Calculated properties

HSE12+SOC predicts that BaCaI4 in Cmmm has a calculated electronic band gap of 4.49 eV.
r²SCAN gives cubic W3Sn in Pm-3n a formation enthalpy of 0.39 eV/atom.